DFT results

[HSE06] amorphous Hf0.1818Si0.1818N0.1818O0.4545, B_Si (remark: this method missed its lab check in oxides; a learned potential made the glass; only 2 of 6 sites gave a value): standard deviation over sites of the vertical level above valence band (charge -1 to 0) = 0.22 eV
[HSE06] amorphous Ta0.2857O0.7143, Ga_Ta (remark: this method missed its lab check; a learned potential made the glass): standard deviation over sites of the vertical level above valence band (charge -1 to -2) = 0.24 eV
[HSE06] amorphous Al0.25Hf0.125O0.625, Cl_i (remark: this method missed its lab check; a learned potential made the glass; only 2 of 6 sites gave a value): standard deviation over sites of the vertical level above valence band (charge 0 to +1) = 0.23 eV
[HSE06] amorphous Hf0.3333O0.6667, Ru_i (remark: this method missed its lab check; a learned potential made the glass): standard deviation over sites of the vertical level above valence band (charge +1 to 0) = 0.12 eV, standard deviation over sites of the vertical level above valence band (charge 0 to +1) = 0.26 eV
[HSE06] amorphous Zr0.1818Al0.1818O0.6364, Ce_Zr (remark: this method missed its lab check; a learned potential made the glass; only 2 of 6 sites gave a value): standard deviation over sites of the vertical level above valence band (charge +1 to 0) = 0.28 eV
[HSE06] amorphous Hf0.1667Si0.1667O0.6667, Nb_Hf (remark: this method missed its lab check; a learned potential made the glass): standard deviation over sites of the vertical level above valence band (charge +1 to 0) = 0.35 eV, standard deviation over sites of the vertical level above valence band (charge 0 to +1) = 0.28 eV, standard deviation over sites of the vertical level above valence band (charge -1 to 0) = 0.32 eV
[HSE06] amorphous N0.5714Si0.4286, N_i (remark: this method missed its lab check in oxides; a learned potential made the glass; only 2 of 6 sites gave a value): standard deviation over sites of the vertical level above valence band (charge -3 to -2) = 0.58 eV